Calculated properties

PdAu2In (I-4m2) by LDA (VWN) (remark: doubtful: it includes the strain energy of another functional's geometry) => ΔE (vs. P4/mmm phase) 10.62 meV/atom